Computed values

| formula | space group | case | method | a-axis lattice thermal conductivity [W/(m K)] | LTC along the b-axis [W/(m K)] | lattice thermal conductivity along the c axis [W/(m K)] |
|---|---|---|---|---|---|---|
| orthorhombic PbUO₄ (lead uranate) | Pbcm, #57 | at 300 K | DFT-r2SCAN | 0.93 | 1.9 | 1.9 |